Computed values

Q: What does PET-OMAD-S (machine-learned potential) give for CaCN$_2$ (R-3m, no. 166)?
A: The compression modulus is 71 GPa.

Q: What does DFT-r2SCAN give for Ti5GeTe2 (I4/mcm)?
A: The compression modulus is 128 GPa.